Ca4PbI4 [C2/m] by rev-vdW-DF2 => crystal density 4.26 g/cm3, energy relative to competing phases 100 meV/atom
Mg$_{3}$Ni$_{2}$Ga$_{2}$O$_{8}$ [C2/m, No. 12] by r2SCAN+U => crystal density 5.24 g/cm3
CsNaPtS2 [Cmc21] by r2SCAN+rVV10 => crystal density 5.10 g/cm3, atomization energy per atom 3.85 eV per atom
Ba$_{2}$PbWO$_{6}$ [P2$_{1}$/c, No. 14] by DFT-r2SCAN => crystal density 7.82 g/cm3, energy relative to competing phases 61 meV/atom, atomization energy per atom 5.74 eV per atom
CaNb$_{2}$O$_{4}$ [Pc, No. 7] by DFT-r2SCAN => crystal density 5.42 g/cm3, energy relative to competing phases 31 meV/atom, atomization energy per atom 6.66 eV per atom
KSiBO$_{4}$ [P6$_{3}$, No. 173] by DFT-r2SCAN => crystal density 2.89 g/cm3, atomization energy per atom 6.01 eV per atom
Ca$_{7}$Se$_{6}$Cl$_{2}$ [Fm$\bar{3}$m, No. 225] by r2SCAN+rVV10 => crystal density 3.46 g/cm3, energy relative to competing phases 187 meV/atom, atomization energy per atom 4.53 eV per atom
titanium monosulfide (TiS) [R$\bar{3}$m, No. 166] by DFT-r2SCAN => crystal density 4.21 g/cm3, energy relative to competing phases 167 meV/atom, atomization energy per atom 5.30 eV per atom, electronic DOS g(E$_{F}$) 0.71 per eV per atom; vs observed: TiS (P63/mmc): density = 4.57 g/cm³ (x-ray)
molybdenum disulfide (MoS$_{2}$) [P$\bar{6}$m2, No. 187] by r2SCAN+D4 => crystal density 4.47 g/cm3, energy relative to competing phases 22 meV/atom; vs observed: MoS2 (P63/mmc): density = 4.9 g/cm³ (given as specific gravity)
PaRh2P2 [No. 164] by DFT-r2SCAN => crystal density 9.67 g/cm3, energy relative to competing phases 1 meV/atom, atomization energy per atom 5.89 eV per atom, electronic DOS g(E$_{F}$) 0.55 per eV per atom
VICl2 [P-1] by r2SCAN+U => crystal density 3.43 g/cm3
MnNi$_{6}$AlH [F$\bar{4}$3m, No. 216] by DFT-PBE => crystal density 7.80 g/cm3, energy relative to competing phases 24 meV/atom, atomization energy per atom 4.49 eV per atom, electronic DOS g(E$_{F}$) 0.91 per eV per atom